Computed values

Formula & Symmetry & Theory & Result \\
\hline
Ti2IrGe2 (titanium iridium germanide) & P4/mbm, #127 & GGA-PBEsol & unit cell volume (10 atoms) 152.9 Å³ \\
beta-PdH & - & GGA-PBE & unit cell volume 70.56 Å³; number of atoms in the cell 8 \\